DFT results

Formula  Space group  Functional  Remark  Result
Fr<sub>2</sub>LiHoBr<sub>6</sub>  Fm-3m  r2SCAN+rVV10  4f levels left out  energy above hull 0.0 meV/atom; density 5.48 g/cm³; formation energy with spin-orbit coupling -2.070 eV/atom
Pd<sub>3</sub>Ag<sub>2</sub>Sb<sub>2</sub>  R-3m  r2SCAN  -  elastic constant (C11) 167 GPa; elastic constant (C12) 120 GPa; elastic constant (C13) 64.0 GPa; elastic constant (C33) 152 GPa; elastic constant (C44) 17.5 GPa; elastic constant (C14) 17.6 GPa
film of Ta<sub>2</sub>Si on Si(111)  -  r2SCAN  -  interface energy 1.48 J/m²
SrS<sub>3</sub>  Aea2  r2SCAN and r2SCAN+rVV10  -  highest polar longitudinal frequency 483 cm-1
Cs3Tm3PuS8  R-3m  r2SCAN+rVV10  -  volume 29.5 Å³ per atom
ordered PbZr<sub>0.8</sub>Ti<sub>0.2</sub>O<sub>3</sub>  P1  r2SCAN  -  electrons per atom (filled shells, Ti 3d) 1.9; band centre from the valence band top (filled shells, Ti 3d) -3.21 eV; electrons per atom (filled shells, O 2p) 4.9; band centre from the valence band top (filled shells, O 2p) -2.30 eV
FeCoSi  Pnma  PBEsol  -  volume 10.5 Å³ per atom
VNi  Pmma  r2SCAN  -  interband ε2 (3 eV) 26; interband ε2 (5 eV) 10